compound; space group; system; functional; mean isomer shift against InSb [mm/s]
La2YSb3; P-3m1; 121Sb Mössbauer spectrum; r2SCAN+rVV10; 1.17
Sb4Se7Sn; P-3m1; 121Sb Mössbauer spectrum; r2SCAN+rVV10; -7.25
calcium silver antimonide (CaAgSb); P2_1/m; 121Sb Mössbauer spectrum; r2SCAN+rVV10; 1.49